* ZrSnS2 (R-3m): MACE-MPA-0 (machine-learned potential) unit cell volume (hexagonal axes) 274.9 Å³, number of formula units Z 3, volume per atom 22.91 Å³
* CoSc3N (Pm-3m): LDA unit-cell volume 75.97 Å³, number of atoms in the cell 5
* B2 MgY (Pm-3m): MACE-MPA-0 (machine-learned potential) conventional cell volume 55.18 Å³, number of atoms in the cell 2, volume per atom 27.59 Å³
* CuAlTe2 (P3m1): LAK unit-cell volume 116.3 Å³, number of formula units Z 1